La(CN2)Cl (P21/m); r2SCAN; mean Bader basin volume (La) 19.1 Å³; mean Bader basin volume (C) 5.7 Å³; mean Bader basin volume (N) 15.1 Å³; mean Bader basin volume (Cl) 25.3 Å³
K2GeF6 (P-3m1); r2SCAN; mean Bader basin volume (K) 18.2 Å³; mean Bader basin volume (Ge) 5.4 Å³; mean Bader basin volume (F) 14.0 Å³
Fe-Sn compound FeSn3 (No. 142); r2SCAN; mean Bader basin volume (Fe) 14.1 Å³; mean Bader basin volume (Sn) 25.7 Å³
Co-Sn compound Co3Sn4 (No. 12); r2SCAN; mean Bader basin volume (Co) 13.7 Å³; mean Bader basin volume (Sn) 21.1 Å³
Ba3SiO3(PO4)(OH) (No. 5); r2SCAN; mean Bader basin volume (Ba) 22.9 Å³; mean Bader basin volume (H) 1.4 Å³; mean Bader basin volume (Si) 2.9 Å³; mean Bader basin volume (P) 2.8 Å³; mean Bader basin volume (O) 15.3 Å³
3R-WSe2 (No. 160); r²SCAN+rVV10; mean Bader basin volume (W) 14.2 Å³; mean Bader basin volume (Se) 24.0 Å³
Y-Pt-In compound Y4PtIn12 (No. 229); r2SCAN; mean Bader basin volume (Y) 18.0 Å³; mean Bader basin volume (Pt) 25.3 Å³; mean Bader basin volume (In) 26.0 Å³
Fe-Co-Ir compound FeCo2Ir (No. 225); r2SCAN; mean Bader basin volume (Fe) 10.5 Å³; mean Bader basin volume (Co) 10.5 Å³; mean Bader basin volume (Ir) 18.0 Å³
C9H4BrN3S2 (P21/c); r²SCAN+rVV10; mean Bader basin volume (C) 9.9 Å³; mean Bader basin volume (H) 6.3 Å³; mean Bader basin volume (N) 15.4 Å³; mean Bader basin volume (S) 22.4 Å³; mean Bader basin volume (Br) 35.2 Å³
radium lanthanum fluoride (RaLaF5) (No. 15); r2SCAN; mean Bader basin volume (Ra) 27.5 Å³; mean Bader basin volume (La) 17.5 Å³; mean Bader basin volume (F) 15.2 Å³
Pb2Y2O7 (Fd-3m); r2SCAN; mean Bader basin volume (Pb) 14.1 Å³; mean Bader basin volume (Y) 12.8 Å³; mean Bader basin volume (O) 14.0 Å³
KTl2OsCl8 (P2/m); r²SCAN+rVV10; mean Bader basin volume (K) 22.3 Å³; mean Bader basin volume (Tl) 30.2 Å³; mean Bader basin volume (Os) 13.2 Å³; mean Bader basin volume (Cl) 30.3 Å³
silver chromium oxide (AgCrO4) (No. 14); r2SCAN; mean Bader basin volume (Ag) 15.8 Å³; mean Bader basin volume (Cr) 7.3 Å³; mean Bader basin volume (O) 15.3 Å³
Bi4Ti3O12 (Aea2); r2SCAN; mean Bader basin volume (Bi) 18.4 Å³; mean Bader basin volume (Ti) 7.0 Å³; mean Bader basin volume (O) 12.9 Å³
Li2MnSiO4 (No. 7); r²SCAN+U; mean Bader basin volume (Li) 3.1 Å³; mean Bader basin volume (Mn) 11.8 Å³; mean Bader basin volume (Si) 2.8 Å³; mean Bader basin volume (O) 16.1 Å³
calcium chromium fluoride (CaCrF4) (No. 140); r²SCAN+U; mean Bader basin volume (Ca) 11.2 Å³; mean Bader basin volume (Cr) 11.5 Å³; mean Bader basin volume (F) 13.8 Å³